Ruddlesden-Popper IrSr₂O₄, dilute-limit Sb incorporation by r²SCAN (remark: it replaces Ir; with a chemical potential of -0.06 eV for the replaced atom) → solution energy relative to the elemental solute -2.63 eV
SnY₂I₂ in R3̄m, no. 166 by r2SCAN+rVV10 shifted to the HSE06 gap → computed onset–gap separation (E_onset − E_gap) 0.58 eV, photon energy hν at the 10 per micron onset of direct absorption 0.90 eV, linear absorption coefficient (direct transitions, 589 nm) 20 per μm, theoretical maximum power conversion efficiency of a 0.5 μm thick solar cell from direct absorption 3.9 %